r2SCAN+U run on FeLi2Br4 (010) in No. 65, terminated by half a layer of FeBr2, with Br beneath finished: μ_loc (topmost Fe atoms) = 3.61 μ_B
r2SCAN meta-GGA run on Ba3CaIr2O9 in P-3m1, (01-12) surface, ending in half a plane of O over BaIr finished: μ_loc (topmost Ir atoms) = 0.63 μ_B
r2SCAN+U run on K2TiF5 in Pnma, (010) surface, ending in half a plane of K2F over F finished: μ_loc (topmost Ti atoms) = 0.70 μ_B
r2SCAN meta-GGA run on lammerite (Cu3As2O8), (010) facet, terminated by 2 O, with Cu beneath finished: μ_loc (topmost Cu atoms) = 0.63 μ_B
r2SCAN meta-GGA run on EuNi2P4 in Fddd, (111) surface, ending in Eu over 2 P finished: μ_loc (topmost Eu atoms) = 6.80 μ_B
r2SCAN meta-GGA run on BaCoS2 in P-1, (001) surface, ending in BaCoS2 over BaCoS2, pattern: 1 of 2 that end so finished: μ_loc (topmost Co atoms) = 2.26 μ_B
r2SCAN meta-GGA run on Cu2Ag2TeO6 (110) in No. 12, Cu-terminated, with 2 O beneath finished: μ_loc (topmost Cu atoms) = 0.56 μ_B
r2SCAN+U run on SnCoF6 (01-12) in No. 148, terminated by half a layer of F, with 2 F and CoSn beneath finished: μ_loc (topmost Co atoms) = 2.61 μ_B
r2SCAN meta-GGA run on Mn2NdSi2 (101) in No. 139, terminated by half a layer of Nd, with Mn beneath (remark: 4f moments left out) finished: μ_loc (topmost Mn atoms) = 3.68 μ_B
r2SCAN meta-GGA run on cubic Laves phase Ru2La (111), terminated by half a layer of Ru, with La beneath finished: μ_loc (topmost Ru atoms) = 0.37 μ_B
r2SCAN meta-GGA run on RhRuMnTa (100) in No. 216, terminated by half a layer of RuRh, with TaMn beneath finished: μ_loc (topmost Ru atoms) = 0.41 μ_B, μ_loc (topmost Rh atoms) = 0.34 μ_B, μ_loc (topmost Mn atoms) = 4.00 μ_B
r2SCAN meta-GGA run on ZrCrCuS4 (110) in No. 74, terminated by half a layer of Cu, with S beneath finished: μ_loc (topmost Cr atoms) = 2.67 μ_B
r2SCAN+rVV10 run on MnRb2Te2 (110) in No. 72, Rb-terminated, with Te beneath finished: μ_loc (topmost Mn atoms) = 4.30 μ_B
r2SCAN+U run on WMnSr2O6 (001) in No. 14, terminated by half a layer of Sr, with O beneath finished: μ_loc (topmost Mn atoms) = 4.00 μ_B
r2SCAN+U run on spinel Mn2ZnO4 (001), terminated by half a layer of Zn, with Mn2O4 beneath finished: μ_loc (topmost Mn atoms) = 3.23 μ_B
r2SCAN meta-GGA run on Fe2InO4 in P2/c, (20-1) surface, ending in O over Fe, O, O, In, O, Fe and O finished: μ_loc (topmost Fe atoms) = 3.48 μ_B
r2SCAN+U run on V4SrO10 (010) in No. 2, VO2-terminated, with O beneath finished: μ_loc (topmost V atoms) = 0.70 μ_B
r2SCAN+U+rVV10 run on CsFeCl4 in Pnma, (100) surface, ending in Cl over Cs finished: μ_loc (topmost Fe atoms) = 3.91 μ_B
r2SCAN+U run on NiZnSrF6 (10-10) in No. 163, terminated by 4 F, with ZnNi beneath finished: μ_loc (topmost Ni atoms) = 1.66 μ_B
r2SCAN+U+rVV10 run on rokühnite (FeCl2·2H2O), (110) facet, H-terminated, with ClO beneath finished: μ_loc (topmost Fe atoms) = 3.44 μ_B